DFT results

Crystal	Space group	Case	Theory	Result
CuScO2	Pna21	on the lattice of CuGaO2	GGA-PBEsol	average nearest-neighbour interatomic distance 1.943 angstrom; Sc-site bond length averaged over the 4 nearest neighbours 1.981 angstrom
rhombohedral Sc<sub>5</sub>Bi<sub>4</sub>Se	R-3m, #166	-	r²SCAN+rVV10	density 7.46 g cm⁻³; energy above the lowest-energy combination of other phases 31 meV per atom; atomisation energy per atom 4.43 eV/atom; DOS(E<sub>F</sub>) 0.27 per eV per atom